Simulation summary

hybrid DFT (HSE06) run on (101̄1) NaGdSe₂ surface (R3̄m, rhombohedral), terminated by half a plane of Na over Se, from the bulk band edges finished: surface ionisation energy = 5.5 eV
r2SCAN+U run on Sr₂FePtO₆ (P2₁/c, monoclinic) finished: phonon contribution to the Helmholtz free energy (T = 50 K) = 55 meV/atom, phonon contribution to the Helmholtz free energy (T = 100 K) = 53 meV/atom, phonon contribution to the Helmholtz free energy (T = 200 K) = 42 meV/atom, phonon contribution to the Helmholtz free energy (T = 298 K) = 22 meV/atom, phonon contribution to the Helmholtz free energy (T = 600 K) = -78 meV/atom, phonon contribution to the Helmholtz free energy (T = 1000 K) = -266 meV/atom
DFT (r2SCAN) run on Pd8Zn2Si (Immm) finished: imaginary part of the interband dielectric function at 3 eV = 10, imaginary part of the interband dielectric function at 5 eV = 5.2
MACE-MPA-0 (machine-learned potential) run on Hf₃Pt₄Si₄ (C2/m, monoclinic), Ni_Si defect (next to 3 Hf and 6 Pt), 1 in 12 finished: energy of substitution = 0.6 eV